DFT results

| Formula | Space group | Method | Modulus of rigidity [GPa] | Modulus of elasticity in tension [GPa] |
|---|---|---|---|---|
| MoNiSi | Cmcm | r²SCAN | 145.6 | 370 |
| MgGa4 | I4/m | PBE | 6 | 17 |
| VRh3Ge2 | Pmn2_1 | r²SCAN | 62 | 167 |
| LaIr2GaSn | P4/nmm | r²SCAN | 37 | 103 |